Computed values

[r2SCANh] ordered ZnTe₀.₈₇₅S₀.₁₂₅ (space group P3m1, No. 156) (remark: doubtful: it includes the strain energy of another functional's geometry): ΔH_mix relative to ZnS (P63mc) and ZnTe (P63mc) = 23.04 meV atom⁻¹